Ir$_{7}$Al (No. 225), Mössbauer hyperfine parameters of 193Ir | r²SCAN | mean IS (vs. metallic Ir) 0.05 mm/s
La2AgAuO4 (P-1), 1 + 1 superlattice | PBEsol+D3(BJ) (remark: doubtful: it includes the strain energy of another functional's geometry) | enthalpy of formation -2.14 eV/atom
P-4m2 InGaAs2(100) [zincblende (110)] on F-43m GaAs(110) | r²SCAN+rVV10 | ideal work of separation (W$_{sep}$) 1.63 J/m² | shortest distance across the interface 2.43 angstrom | interfacial dipole shift 0.0687 eV
Y7HfSi8O28 (P1) | r²SCAN (remark: the magnetic order is undecided) | total magnetic moment per atom 0.02 Bohr magnetons per atom